Simulation summary

| formula | space group | functional | electronic density of states near the Fermi level (within about 0.2 eV) [states/eV per atom] | ⟨v_F⟩ [10⁵ m/s] |
|---|---|---|---|---|
| orthorhombic TiTaAl2 | No. 65 | SCAN | 0.552 | 4.743 |